Simulation summary

We ran DFT-r2SCAN on SrCo2NbN3 (P4/nmm) (remark: the magnetic order is undecided) and found that its total spin moment is 2.49 μB/formula unit. We ran DFT-r2SCAN on Sc6BeZnN2 (Fm-3m) and found that its magnetic moment is 0.00 μB per formula unit. We ran DFT-r2SCAN on K2Sn3O7 (Pnma) and found that its total spin moment per formula unit is 0.00 μB. When Na3As (P63cm) is calculated with DFT-HSE06, the magnetic moment per formula unit is 0.00 μB. When PdFe2CoNi (P4mm) is calculated with optPBE-vdW (remark: another spin order may be lower), the net magnetic moment is 8.07 μB per formula unit. When (NH4)2Rb3Al4TaF22 (P1) is calculated with DFT-HSE06, the total magnetic moment is 0.00 μB per formula unit. We ran r2SCAN+rVV10 on Sb8Se9S3 (P-1) and found that its net magnetic moment is 0.00 μB per formula unit. We ran DFT-HSE06 on CrTeBr (R3m) (remark: another spin order may be lower) and found that its total spin moment is 3.0 μB/formula unit. We ran r2SCAN+U on BaCr2O7 (C2/c) and found that its magnetic moment per formula unit is 0.00 μB. We ran r2SCAN+rVV10 on Cs2OsCl4F2 (I4/mmm) and found that its magnetic moment is 0.00 μB/formula unit. When Ca3Bi2Te6 (R-3m) is calculated with r2SCAN+rVV10, the total spin moment is 0.00 μB/formula unit. When GeSi7C8 (R3m) is calculated with DFT-r2SCAN, the total magnetic moment is 0.00 μB/formula unit. We ran r2SCAN+rVV10 on TaNbS (P4mm) and found that its total spin moment per formula unit is 0.00 μB. When Dy5ZrS8 (Immm) is calculated with DFT-PBEsol (remark: 4f moments left out), the net magnetic moment is 0.00 μB per formula unit. We ran DFT-r2SCAN on LaFe4P2 (P42/mnm) and found that its net magnetic moment is 10.54 μB/formula unit. We ran DFT (LDA) on Sr2IrRuFe2Si4 (C222) (remark: another spin order may be lower) and found that its total magnetic moment is 1.02 μB per formula unit. We ran DFT-HSE06 on Cu2MgTiO4 (C2/m) and found that its total magnetic moment is 0.00 μB per formula unit. When MgFePt2 (P4/mmm) is calculated with rVV10 (remark: other calculations of this phase find no net moment), the total spin moment is 3.48 μB/formula unit. When CsGdO2 (P63/mmc) is calculated with r2SCAN+SOC (remark: other calculations of this phase find no net moment), the total magnetic moment is 6.98 μB per formula unit. When Ba3Bi5 (Fdd2) is calculated with DFT-r2SCAN, the total magnetization per formula unit is 0.00 Bohr magnetons. We ran DFT-PBEsol on Sr2IrO4 (I4/mmm) and found that its net magnetic moment is 0.07 μB per formula unit. When AgMnTiSe4 (Imma) is calculated with DFT-r2SCAN, the magnetic moment is 0.00 μB/formula unit. When Ge2Te3 (P-31m) is calculated with rev-vdW-DF2, the total magnetic moment per formula unit is 0.00 μB. When TiO2 (P-31m) is calculated with r2SCANh, the net magnetic moment is 0.00 μB/formula unit. We ran DFT-r2SCAN on Zr26Pd27Sn27 (F-43m) and found that its total magnetic moment is 0.00 μB per formula unit. We ran HSEsol on AsClF2 (Ama2) and found that its net magnetic moment is 0.00 μB per formula unit. We ran DFT-r2SCAN on Co3NiPt4 (P1) (remark: another spin order may be lower) and found that its net magnetic moment is 8.42 μB per formula unit. When YCo2Ni2Sn (Cmmm) is calculated with DFT-PBEsol (remark: another spin order may be lower), the net magnetic moment is 1.79 μB/formula unit. We ran r2SCAN+U on La2MgMoO6 (P-1) and found that its total magnetic moment is 0.00 μB per formula unit. We ran N12 on Co3Pt3Ni2 (Fmmm) (remark: another spin order may be lower) and found that its magnetic moment is 7.78 μB/formula unit. We ran DFT-r2SCAN on MoPd8 (I4/mmm) and found that its net magnetic moment is 0.00 μB/formula unit. When PbFCl-type CaBrF (P4/nmm) is calculated with r2SCAN+rVV10, the magnetic moment is 0.00 μB per formula unit.